[DFT (PBE)] LaLuO3 (P3m1): volume of the unit cell = 223.0 Å³, number of formula units Z = 3
[DFT (LDA)] CeVO4 (I41/amd): volume of the unit cell = 327.8 Å³, number of formula units Z = 4
[DFT (r2SCAN)] Y2Ni3Al9 (Cmcm): volume of the unit cell = 879.2 Å³, number of atoms in the cell = 56
[MACE-MPA-0 (machine-learned potential)] NbMn4Pb (F-43m): volume of the unit cell = 332.7 Å³, number of atoms in the cell = 24
[DFT (PBEsol)] A15 Nb3Pt (Pm-3n): volume of the unit cell = 134.7 Å³, number of atoms in the cell = 8, volume per atom = 16.84 Å³
[r2SCAN+rVV10] RbKCuP (P21/m): volume of the unit cell (8 atoms) = 215.0 Å³
[EAM (force field)] WAl5 (R32) (remark: doubtful: it relaxed to a cell whose proportions differ from the given one's by over 8%): volume of the unit cell (hexagonal axes, Z = 3) = 306.6 Å³, volume per atom = 17.04 Å³
[DFT (r2SCAN)] Mo7Cr (R-3m): volume of the unit cell (hexagonal axes) = 733.9 Å³, number of formula units Z = 6
[DFT (LDA)] VPt3SSe7 (P3m1): volume of the unit cell (Z = 1) = 235.4 Å³, volume per atom = 19.61 Å³
[DFT (r2SCAN)] AgMnTiTe4 (Imma): volume of the unit cell (Z = 4) = 793.3 Å³, volume per atom = 28.33 Å³
[r2SCAN+rVV10] KSr2Mg2S2F5 (I4/mmm): volume of the unit cell (Z = 2) = 387.4 Å³
[DFT (r2SCAN)] Mo2Si (P-31m): volume of the unit cell = 158.3 Å³, number of formula units Z = 3
[DFT (PBEsol)] WTiZr2S8 (C2/m): volume of the unit cell = 479.9 Å³, number of formula units Z = 2, volume per atom = 20.00 Å³
[DFT (r2SCAN)] Ba3Lu2O7 (I4/mmm): volume of the unit cell (24 atoms) = 400.6 Å³
[DFT (r2SCAN)] Hf6PtTe2 (P-62m): volume of the unit cell (Z = 1) = 189.9 Å³, volume per atom = 21.10 Å³
[PET-OMAD-S (machine-learned potential)] PtN2 (Pa-3): volume of the unit cell (12 atoms) = 110.4 Å³, volume per atom = 9.196 Å³
[DFT (PBEsol)] FePd3 (R-3m): volume of the unit cell (hexagonal axes, Z = 3) = 168.1 Å³
[DFT (r2SCAN)] Ca3RhBi3 (P-6m2): volume of the unit cell = 205.6 Å³, number of atoms in the cell = 7
[DFT (r2SCAN)] CaY (P4/nmm): volume of the unit cell = 151.8 Å³, number of atoms in the cell = 4
[PET-MAD-S 1.6 (machine-learned potential)] NbV3O10 (P1): volume of the unit cell (Z = 1) = 181.4 Å³
[MACE-MPA-0 (machine-learned potential)] GeO2 (C2221): volume of the unit cell = 414.9 Å³, number of formula units Z = 8
[r2SCAN+U] Mn2CrWO6 (P1): volume of the unit cell = 111.9 Å³, number of formula units Z = 1
[r2SCAN+rVV10] SnGeTe2 (R-3m): volume of the unit cell (hexagonal axes) = 347.0 Å³, number of formula units Z = 3
[r2SCANh] AgBi11In20O48 (C2): volume of the unit cell = 2344 Å³, number of atoms in the cell = 160
[r2SCAN+D3(BJ)] HfSiO4 (I41/amd): volume of the unit cell = 257.1 Å³, number of formula units Z = 4
[r2SCAN+U] SrFeO2Cl (C2/m): volume of the unit cell = 360.4 Å³, number of atoms in the cell = 20, volume per atom = 18.02 Å³
[DFT (r2SCAN)] CsKIn2F6 (R3): volume of the unit cell (hexagonal axes) = 590.3 Å³, number of formula units Z = 3
[DFT (PBEsol)] FeCo8S8 (Fm-3m): volume of the unit cell (Z = 4) = 888.7 Å³
[DFT (r2SCAN)] BaSi(BO3)2 (C2/c): volume of the unit cell (40 atoms) = 543.2 Å³
[TM] MgZrRuRh (P4mm): volume of the unit cell = 64.21 Å³, number of formula units Z = 1
[PBE+D3(BJ)] Ge5S3Se7 (Cm): volume of the unit cell (30 atoms) = 642.7 Å³
[MACE-MPA-0 (machine-learned potential)] CoMnP (P-62m): volume of the unit cell (9 atoms) = 100.9 Å³